When ordered Mg0.5Hg0.5PbAs1.5P0.5 [P1] is calculated with HISS, the conventional cell volume (8 atoms) is 224.7 Å³. We ran r²SCAN on LaNi4B [P6/mmm] and found that its conventional cell volume is 154.6 Å³ and its number of formula units Z is 2. When discandium carbide [R-3m] is calculated with r²SCAN, the conventional cell volume (hexagonal axes) is 159.7 Å³ and the number of atoms in the cell is 9. We ran r2SCAN+rVV10 on Ru3Rh2Al5 [P2/m] and found that its conventional cell volume is 131.3 Å³, its number of atoms in the cell is 10 and its volume per atom is 13.13 Å³. We ran r2SCAN+D3(BJ) on Zr6P3Se4S2 [C2/m] and found that its conventional cell volume is 654.7 Å³, its number of atoms in the cell is 30 and its volume per atom is 21.82 Å³. We ran optB88-vdW on BaSr3Pd [I4mm] and found that its conventional cell volume is 425.2 Å³, its number of atoms in the cell is 10 and its volume per atom is 42.52 Å³. We ran r²SCAN on LiCuMg11Zn15Te27 [R3m] and found that its conventional cell volume (hexagonal axes, Z = 3) is 4957 Å³ and its volume per atom is 30.04 Å³. When Sc3YO6 [R-3] is calculated with GGA-PBEsol, the conventional cell volume (hexagonal axes, 60 atoms) is 752.8 Å³.